First-principles data

Calculations on CaCu2Ga2 (space group P4/nmm) with r2SCAN meta-GGA (remark: metallic, and in good metals electrons carry most of the heat) yield a speed of sound (longitudinal) of 4.43 km/s, a transverse acoustic velocity of 2.14 km/s, an average elastic wave velocity vm of 2.41 km/s, a Debye temperature (ΘD) of 277 K and a lower limit of lattice thermal conductivity of 0.72 W/(m·K).

Calculations on Na2NiOsO6 (space group P21/c) with r2SCAN+U yield a size of the Ni NMR quadrupolar coupling CQ of 1.30 MHz and a Ni NQR frequency ν_NQR (highest line) of 0.692 MHz.